DFT results

HSE06 gives a film of tetragonal AgInS2(110) on tetragonal MgSiAs2(110) (remark: not checked against measurements) a valence-band edge of AgInS2 above that of MgSiAs2 of -0.56 eV and a conduction-band edge of AgInS2 above that of MgSiAs2 of -0.85 eV.